Calculated properties

PET-OMat-S (machine-learned potential) gives C15 ZrMn2 (Fd-3m) a volume of 14.5 A^3/atom.
SevenNet-l3i5+D3(BJ) (machine-learned potential) predicts that MgAgAlSe3 (Cm) (Cm ordering, 71% unlike pairs) has a volume of 24.9 A^3/atom.
r2SCAN predicts that ordered Sr0.5Ca0.5Pb2SnTe4 (I4/mmm) has a volume of 34.5 A^3/atom.
PBEsol predicts that CaPdAs (P-6m2) has a volume of 20.6 A^3/atom.
r2SCAN gives KAg2SbSe4 (I-42m) (-1% biaxial strain in the (100) plane) a volume of 29.5 A^3/atom.
r2SCAN gives Pd2Zn5 (C2/c) a volume of 14.0 A^3/atom.
r2SCAN gives LaAl2B28 (P1) a volume of 8.2 A^3/atom.
r2SCAN+D3(BJ) gives Te2Se (Pnnm) a volume of 33.0 A^3/atom.
r2SCAN gives SrYAgF6 (P-31c) a volume of 17.6 A^3/atom.
HSE06 gives CaPb2MoO6 (C2/m) a volume of 14.2 A^3/atom.
PBEsol gives CsAuClF2 (C2/m) a volume of 27.1 A^3/atom.
SevenNet-l3i5 (machine-learned potential) gives BaCu (Pnma) a volume of 32.3 A^3/atom.
r2SCAN gives Cu4O (C2/c) a volume of 11.1 A^3/atom.
r2SCAN+U gives RaLaFe2O5 (Pmma) a volume of 14.2 A^3/atom.
HSE06 predicts that Ti2CoRuGe2 (Pmc21) has a volume of 14.3 A^3/atom.
r2SCAN+rVV10 gives ordered Hg0.8Cd0.2Se0.2Te0.8 (R3m) a volume of 33.6 A^3/atom.